DFT results

Q: What does r2SCAN+rVV10 give for ScPt(110) grown on SrO(100)?
A: The closest atomic contact across the interface is 2.03 Å and the interface dipole is 2.70 eV.

Task: estimate the r2SCAN+rVV10 result for YPt3(100) grown on MgB4(101).
Answer: closest atomic contact across the interface 2.07 Å and interface dipole 2.03 eV

Task: estimate the r2SCAN+rVV10 result for I-43d Bi4Ge3O12(110) on Cmc21 Y3GaO6(110).
Answer: closest atomic contact across the interface 2.19 Å

Task: estimate the r2SCAN+rVV10 result for ZrSi2(010) grown on Cu3VS4(100).
Answer: closest atomic contact across the interface 2.30 Å

Task: estimate the r2SCAN+rVV10 result for Ta2C(0001) grown on K2PtS2(011).
Answer: closest atomic contact across the interface 2.48 Å and interface dipole 3.47 eV

Q: What does r2SCAN+rVV10 give for Mg(0001) grown on NiBr2(0001)?
A: The closest atomic contact across the interface is 3.42 Å and the interface dipole is -1.03 eV.

Q: What does r2SCAN+rVV10 give for In(001) grown on YPtSb(100)?
A: The closest atomic contact across the interface is 2.82 Å and the interface dipole is 0.212 eV.

Q: What does r2SCAN+rVV10 give for SiO2(100) (I-42d) grown on CuSbS2(100)?
A: The closest atomic contact across the interface is 1.67 Å.

Task: estimate the r2SCAN+rVV10 result for NbAs(001) grown on MoP2(010).
Answer: closest atomic contact across the interface 2.41 Å

Task: estimate the r2SCAN+rVV10 result for Pm-3m TiIr3(110) on F-43m GaSb(110), fit 2.
Answer: closest atomic contact across the interface 2.47 Å and interface dipole 0.261 eV

Task: estimate the r2SCAN+rVV10 result for Immm LiC(011) on R-3c GaF3(01-12).
Answer: closest atomic contact across the interface 1.93 Å

Task: estimate the r2SCAN+rVV10 result for TaSb2(001) grown on As2Se3(010).
Answer: closest atomic contact across the interface 2.47 Å and interface dipole -1.07 eV

Task: estimate the r2SCAN+rVV10 result for TaSi2(0001) grown on AgLaOS(102).
Answer: closest atomic contact across the interface 1.70 Å and interface dipole 0.90 eV

Q: What does r2SCAN+rVV10 give for ZrRu(110) grown on CsF(100)?
A: The closest atomic contact across the interface is 2.15 Å and the interface dipole is 3.94 eV.

Q: What does r2SCAN+rVV10 give for NbAs(001) grown on LuMg(100)?
A: The closest atomic contact across the interface is 2.71 Å.

Q: What does r2SCAN+rVV10 give for I-42d MgGeP2(001) on Amm2 BaTiO3(100)?
A: The closest atomic contact across the interface is 1.69 Å.